Simulation summary

At the r²SCAN+rVV10 level, the lanthanum bismuth sulfide La5BiS4 (I4/mmm, tetragonal) shows a mean atoms-in-molecules (AIM) basin volume for La of 23.4 Å3, a mean atoms-in-molecules (AIM) basin volume for Bi of 39.2 Å3 and a mean atoms-in-molecules (AIM) basin volume for S of 30.0 Å3.
According to r²SCAN, the tantalum vanadium boride Ta2VB2 (P4/mbm, tetragonal) has a mean atoms-in-molecules (AIM) basin volume for Ta of 13.2 Å3, a mean atoms-in-molecules (AIM) basin volume for V of 10.3 Å3 and a mean atoms-in-molecules (AIM) basin volume for B of 10.7 Å3.
At the r²SCAN level, Ac4O2Se3F2 (P-3m1, trigonal) shows a mean atoms-in-molecules (AIM) basin volume for Ac of 23.3 Å3, a mean atoms-in-molecules (AIM) basin volume for O of 17.2 Å3, a mean atoms-in-molecules (AIM) basin volume for Se of 34.4 Å3 and a mean atoms-in-molecules (AIM) basin volume for F of 12.5 Å3.
At the r²SCAN level, the hafnium copper germanide Hf2CuGe4 (Cmcm, orthorhombic) shows a mean atoms-in-molecules (AIM) basin volume for Hf of 14.1 Å3, a mean atoms-in-molecules (AIM) basin volume for Cu of 12.6 Å3 and a mean atoms-in-molecules (AIM) basin volume for Ge of 19.2 Å3.
At the r²SCAN+U level, the copper manganese oxide CuMn2O4 (Imma, orthorhombic) shows a mean atoms-in-molecules (AIM) basin volume for Cu of 12.5 Å3, a mean atoms-in-molecules (AIM) basin volume for Mn of 7.5 Å3 and a mean atoms-in-molecules (AIM) basin volume for O of 11.5 Å3.
According to r²SCAN, the barium lanthanum iridium germanide BaLaIr4Ge4 (P4/mmm, tetragonal) has a mean atoms-in-molecules (AIM) basin volume for Ba of 25.2 Å3, a mean atoms-in-molecules (AIM) basin volume for La of 20.6 Å3, a mean atoms-in-molecules (AIM) basin volume for Ir of 21.2 Å3 and a mean atoms-in-molecules (AIM) basin volume for Ge of 17.2 Å3.
According to r²SCAN+rVV10, AuSbO4 (Cmmm, orthorhombic) has a mean atoms-in-molecules (AIM) basin volume for Au of 16.8 Å3, a mean atoms-in-molecules (AIM) basin volume for Sb of 9.4 Å3 and a mean atoms-in-molecules (AIM) basin volume for O of 14.1 Å3.
At the r²SCAN level, intermetallic TiMnGa2 (P4/mmm, tetragonal) shows a mean atoms-in-molecules (AIM) basin volume for Ti of 11.1 Å3, a mean atoms-in-molecules (AIM) basin volume for Mn of 14.0 Å3 and a mean atoms-in-molecules (AIM) basin volume for Ga of 17.3 Å3.
According to r²SCAN+rVV10, the strontium tin bromide SrSn3Br8 (R-3m, rhombohedral) has a mean atoms-in-molecules (AIM) basin volume for Sr of 19.4 Å3, a mean atoms-in-molecules (AIM) basin volume for Sn of 23.8 Å3 and a mean atoms-in-molecules (AIM) basin volume for Br of 39.6 Å3.
According to r²SCAN, intermetallic ZrNbPd14 (P4/mmm, tetragonal) has a mean atoms-in-molecules (AIM) basin volume for Zr of 11.9 Å3, a mean atoms-in-molecules (AIM) basin volume for Nb of 12.6 Å3 and a mean atoms-in-molecules (AIM) basin volume for Pd of 15.8 Å3.
According to r²SCAN, C36 Laves phase Co2Ti has a mean atoms-in-molecules (AIM) basin volume for Ti of 10.3 Å3 and a mean atoms-in-molecules (AIM) basin volume for Co of 13.5 Å3.
According to r²SCAN, ordered Ba0.75Ca0.25 (Fm-3m, cubic) has a mean atoms-in-molecules (AIM) basin volume for Ba of 52.6 Å3 and a mean atoms-in-molecules (AIM) basin volume for Ca of 78.0 Å3.